1. Pb4Si3C (P3m1, No. 156): PET-OMAD-S (machine-learned potential) lowest optical phonon at the zone centre (negative if imaginary) 17.05 cm⁻¹
2. Sc4O2SbTe (P-6m2): DFT (PBEsol) lowest optical phonon at the zone centre (negative if imaginary) 76.43 cm⁻¹, resistivity from phonons at 300 K (in the basal plane) 33.59 μΩ cm, electrons' mean free path at 300 K 4.501 nm
3. ZrFeRhGa (F-43m), +0.75% biaxial strain in the (001) plane: MACE-MPA-0 (machine-learned potential) lowest optical phonon at the zone centre (negative if imaginary) 151.7 cm⁻¹
4. CdHg6Te7 (R3m, No. 160): Stillinger-Weber (force field) lowest optical phonon at the zone centre (negative if imaginary) 16.38 cm⁻¹
5. Ga2SbBi (I-42d, No. 122), on the lattice of Al2SbBi: r2SCAN meta-GGA lowest optical phonon at the zone centre (negative if imaginary) 45.14 cm⁻¹
6. Y3Co2Ga (P4/mmm, No. 123), on the lattice of Sc3Co2Ga: SevenNet-l3i5 (machine-learned potential) lowest optical phonon at the zone centre (negative if imaginary) 49.65 cm⁻¹
7. TiZrSn2P2 (P4mm): HSE06 hybrid DFT lowest optical phonon at the zone centre (negative if imaginary) -68.74 cm⁻¹
8. YBaCuFeO5 (P4mm, No. 99), +2% uniaxial strain along [001]: DFT (PBEsol) (remark: not the ground state) lowest optical phonon at the zone centre (negative if imaginary) 84.74 cm⁻¹
9. Sc2Te2Se (Cc), +3% shear strain between [010] and [001]: PET-OMat-S (machine-learned potential) lowest optical phonon at the zone centre (negative if imaginary) 53.28 cm⁻¹
10. ZrCoAs (F-43m, No. 216), +1.2% biaxial strain in the (001) plane: r2SCAN meta-GGA lowest optical phonon at the zone centre (negative if imaginary) 205.9 cm⁻¹, mean lattice thermal conductivity at 300 K 19.57 W/(m K), lattice thermal conductivity across the c axis at 300 K 19.22 W/(m K), lattice thermal conductivity along the c axis at 300 K 20.25 W/(m K), mean lattice thermal conductivity at 300 K with a single isotope of each element 20.25 W/(m K)
11. CuAl (P6/mmm, No. 191): r2SCAN meta-GGA lowest optical phonon at the zone centre (negative if imaginary) 79.49 cm⁻¹
12. Ta6AgPd3 (Amm2, No. 38): DFT (PBEsol) lowest optical phonon at the zone centre (negative if imaginary) 57.44 cm⁻¹
13. CrGe2 (I4/mmm, No. 139), on the lattice of CrSi2: HSE06 hybrid DFT lowest optical phonon at the zone centre (negative if imaginary) 261.0 cm⁻¹
14. BaSiP2O8 (C2/m), -1% uniaxial strain along [010]: DFT (PBEsol) lowest optical phonon at the zone centre (negative if imaginary) 84.32 cm⁻¹, mean electronic relative permittivity 2.901, long-wavelength refractive index (mean over directions) 1.703
15. titanium monosilicide (P4/mmm, No. 123): PET-OMAD-S (machine-learned potential) lowest optical phonon at the zone centre (negative if imaginary) 252.5 cm⁻¹
16. Al3P2Sb (Cm, No. 8): DFT (PBEsol) lowest optical phonon at the zone centre (negative if imaginary) 51.58 cm⁻¹
17. In3Ga2As4Sb (R3m), -1% biaxial strain in the (0001) plane: r2SCAN meta-GGA lowest optical phonon at the zone centre (negative if imaginary) 29.01 cm⁻¹
18. P-Ti3AlC: DFT-LDA lowest optical phonon at the zone centre (negative if imaginary) 226.5 cm⁻¹
19. ScIn2AlN4 (Amm2, No. 38), at 12 GPa: r2SCAN meta-GGA lowest optical phonon at the zone centre (negative if imaginary) 77.34 cm⁻¹, mean lattice thermal conductivity at 300 K 54.32 W/(m K), mean lattice thermal conductivity at 300 K with a single isotope of each element 54.66 W/(m K)
20. Rh3Pt3Au2Zn4 (I4/mmm), -2.4% uniaxial strain along [001], other dimensions held: DFT (PBEsol) lowest optical phonon at the zone centre (negative if imaginary) 76.24 cm⁻¹
21. NaBiSn2O6 (Imm2, No. 44): r2SCAN meta-GGA lowest optical phonon at the zone centre (negative if imaginary) 13.55 cm⁻¹, mean electronic relative permittivity 4.702, long-wavelength refractive index (mean over directions) 2.168
22. delafossite AgAlO2 (R-3m), +1.6% biaxial strain in the (0001) plane: r2SCAN meta-GGA lowest optical phonon at the zone centre (negative if imaginary) 99.50 cm⁻¹, mean lattice thermal conductivity at 300 K 35.76 W/(m K), lattice thermal conductivity across the c axis at 300 K 35.40 W/(m K), lattice thermal conductivity along the c axis at 300 K 36.48 W/(m K), mean lattice thermal conductivity at 300 K with a single isotope of each element 36.17 W/(m K)
23. CaZnO2 (Cmcm): DFT (PBEsol) lowest optical phonon at the zone centre (negative if imaginary) -60.30 cm⁻¹
24. La2H2ClI3 (P3m1, No. 156), on the lattice of Y2H2ClI3: r2SCAN+D3(BJ) lowest optical phonon at the zone centre (negative if imaginary) 22.39 cm⁻¹